Calculated properties

Calculations on Hf2Ru6C in Fm-3m with DFT (r2SCAN) yield a theoretical bandgap energy of 0.00 eV.

Calculations on K3SbTe4 in I-43m with hybrid DFT (HSE06) yield a theoretical bandgap energy of 1.02 eV.

With DD-RSH-CAM, we obtain for zinc-blende ZnTe (uniaxial strain ∥ [001]: +1.2%) a theoretical bandgap energy of 2.37 eV. As measured, unstrained ZnTe (F-43m) has a band gap of 2.2 eV (approximate).

Calculations on TbFe5P3 in Pnma with DFT (r2SCAN) (remark: 4f levels left out) yield a theoretical bandgap energy of 0.00 eV.